Crystal  Symmetry  Theory  Result
CsTlGeO4  No. 11  r2SCAN  unit cell volume (Z = 2) 256.2 Å³
CaTa2O6  No. 12  r2SCAN  unit cell volume 249.2 Å³; number of formula units Z 2